Task: estimate the DFT-r2SCAN result for Pd2AgAu9 (space group P4/mmm).
Answer: distance to the convex hull 3 meV per atom, E_coh 3.57 eV/atom, total DOS at the Fermi energy 0.35 per eV per atom, γ_bare 10.0 mJ/(mol K²), mass per unit volume 17.02 g cm⁻³ and E_form (SOC) -0.083 eV/atom

Q: What does DFT-PBEsol give for ordered In0.75Ga0.25N (space group Cm)?
A: The αV/3 (300 K) is 3.902 ×10⁻⁶ K⁻¹, the average Grüneisen parameter at 300 K is 0.758, the Cp at 300 K is 38.66 J/(mol K) and the 298.15 K entropy is 43.20 J/(mol K).